First-principles data

| Formula | Symmetry | Case | Method | Remark | Result |
|---|---|---|---|---|---|
| SrCeP<sub>2</sub> | R-3m, No. 166 | - | r2SCAN+rVV10 | - | nearest neighbours (Ce–P) 2.86 Å; nearest neighbours (Sr–P) 3.11 Å |
| Hf<sub>2</sub>ZrNi<sub>4</sub>Bi<sub>2</sub>Sb<sub>2</sub> | I-42m, No. 121 | mobile holes (h⁺) | r2SCAN + spin-orbit coupling | The undoped crystal's own electrons and holes change the coefficient by 10 μV/K or more up to 10¹⁸ per cm³ at 600 K and up to 10¹⁹ at 900 K, and the second set's often at heavier doping and lower temperature too. Those values, of which some even have their sign reversed, hang on the gap, and on giving electrons and holes the same relaxation time. HSE06 gives these bands a gap of 0.61 eV | Seebeck coefficient at 600 K (doping 1e+18 per cm³) 436 μV/K; Seebeck coefficient at 600 K (doping 1e+19 per cm³) 412 μV/K; Seebeck coefficient at 600 K (doping 1e+20 per cm³) 222 μV/K; Seebeck coefficient at 600 K (doping 1e+21 per cm³) 90 μV/K |
| C<sub>20</sub>H<sub>14</sub>N<sub>2</sub>O<sub>2</sub> | P2<sub>1</sub>/c, No. 14 | - | r2SCAN+rVV10 shifted to the HSE06 gap | - | refractive index at long wavelengths 2.02; electronic permittivity 4.09; refractive index at 589 nm 2.30; birefringence at long wavelengths 0.348; birefringence at 589 nm 0.573; onset of direct absorption at 1 per μm 2.55 eV |
| AgTe<sub>4</sub>Se<sub>7</sub> | Cm, No. 8 | - | r2SCAN+rVV10 | - | mean Bader basin volume (Ag) 19.2 Å³; mean Bader basin volume (Te) 26.3 Å³; mean Bader basin volume (Se) 29.0 Å³ |
| Ba<sub>2</sub>VN<sub>3</sub> | Cmce, No. 64 | - | HSE06 with spin-orbit coupling where it matters, at 300 K | - | density-of-states mass of the holes in HSE06 1.56 mₑ; density-of-states mass of the electrons in HSE06 0.95 mₑ |
| AgPS | Pnma, No. 62 | V<sub>P</sub> | HSE06 hybrid DFT | - | transition level above valence band (+1/0) 0.50 eV; transition level below conduction band (+1/0) 0.39 eV; transition level above valence band (0/-1) 0.71 eV; transition level below conduction band (0/-1) 0.18 eV |
| WOF<sub>3</sub> | P2<sub>1</sub>2<sub>1</sub>2<sub>1</sub>, No. 19 | at 300 K | r2SCAN+U | - | frequency below which heat is carried (50%) 40 cm-1; frequency below which heat is carried (90%) 318 cm-1 |
| Hf<sub>3</sub>Co<sub>4</sub>Si<sub>4</sub> | Immm, No. 71 | Co<sub>Hf</sub><sup>×</sup> (6-fold site), 33-atom cell, from the pure elements | HSE06 hybrid DFT | doubtful: it includes the strain energy of another functional's geometry | formation energy 0.07 eV |